Calculated properties

compound, space group, case, theory, remark, result
SnBiSbO6, P312, point defect V_O, DFT-HSE06, further charges may be stable, transition level above valence band (+2/0) 1.63 eV; transition level below conduction band (+2/0) 1.82 eV; transition level above valence band (0/-2) 3.02 eV; transition level below conduction band (0/-2) 0.43 eV
Zn2SnSiP4, I-4, Al on Si's site, DFT-HSE06, -, transition level above valence band (0/-1) 0.04 eV; transition level below conduction band (0/-1) 1.91 eV
PdGeO4, C2/m, point defect Cr_Pd, r2SCAN+rVV10 with HSE06 band edges, -, transition level above valence band (+2/+1) 0.21 eV; transition level below conduction band (+2/+1) 2.90 eV; transition level above valence band (+1/0) 0.79 eV; transition level below conduction band (+1/0) 2.32 eV; transition level above valence band (0/-1) 2.08 eV; transition level below conduction band (0/-1) 1.03 eV
palladium monoselenide, P42/mbc, point defect Se_i, r2SCAN with HSE06 band edges, further charges may be stable, transition level above valence band (+4/+3) 0.10 eV; transition level below conduction band (+4/+3) 0.81 eV; transition level above valence band (+3/+2) 0.36 eV; transition level below conduction band (+3/+2) 0.56 eV; transition level above valence band (+2/+1) 0.65 eV; transition level below conduction band (+2/+1) 0.27 eV
monoclinic zirconium(IV) oxide, P21/c, Hf_Zr-Ga_Zr, DFT-HSE06, -, transition level above valence band (0/-1) 0.78 eV; transition level below conduction band (0/-1) 4.43 eV
ordered Cd0.2Zn0.8S, P3m1, point defect Zn_i, r2SCAN with HSE06 band edges, further charges may be stable, transition level above valence band (+2/+1) 1.57 eV; transition level below conduction band (+2/+1) 1.00 eV; transition level above valence band (+1/0) 1.77 eV; transition level below conduction band (+1/0) 0.80 eV
MgCd3O4, P-43m, Mg on Cd's site, r2SCAN with HSE06 band edges, -, transition level above valence band (+1/0) 0.07 eV; transition level below conduction band (+1/0) 1.76 eV
Cd4OS3, Pmn21, "point defect In_Cd, position 2a, x/a = 0, y/b = 0.82, z/c = 0.45", r2SCAN with HSE06 band edges, -, transition level above valence band (+1/0) 1.75 eV; transition level below conduction band (+1/0) 0.02 eV
Ba4AgAuO6, Cmcm, interstitial O, DFT-HSE06, further charges may be stable, transition level above valence band (0/-1) 1.46 eV; transition level below conduction band (0/-1) 1.60 eV; transition level above valence band (-1/-2) 2.26 eV; transition level below conduction band (-1/-2) 0.80 eV
β-gallium sesquiselenide, Cc, "point defect Mg_Ga, position 4a, x/a = 0, y/b = 0.09, z/c = 0", r2SCAN with HSE06 band edges, further charges may be stable, transition level above valence band (0/-1) 0.54 eV; transition level below conduction band (0/-1) 1.57 eV
β-lithium orthophosphate, -, "point defect V_Li, position 2a, x/a = 0, y/b = 0.16, z/c = 0", DFT-HSE06, further charges may be stable, transition level above valence band (0/-1) 0.93 eV; transition level below conduction band (0/-1) 7.08 eV
Tb3Cu3Sb4, I-43d, Tb on Cu's site, r2SCAN with HSE06 band edges, further charges may be stable; 4f levels left out, transition level above valence band (+2/+1) 0.50 eV; transition level below conduction band (+2/+1) 0.08 eV